We ran r²SCAN on oxyvanite (V3O5) and found that its net moment is 0.62 μB per atom.